Calculated properties

GGA-PBEsol predicts that Hf4Zr4Ir4Co3Ni [P-43m] (remark: not the ground state) has a conventional cell volume of 263.7 Å³, a number of atoms in the cell of 16 and a volume per atom of 16.48 Å³.